Computed values

[r2SCAN] monoclinic Cu2MgO8P2 [C2]: first-neighbor distance r(P–O) = 1.52 Å, first-neighbor distance r(Cu–O) = 1.86 Å, first-neighbor distance r(Mg–O) = 2.03 Å
[r²SCAN+U] triclinic GeLaMnO5 [P-1]: first-neighbor distance r(Ge–O) = 1.74 Å, first-neighbor distance r(Mn–O) = 1.87 Å, first-neighbor distance r(La–O) = 2.37 Å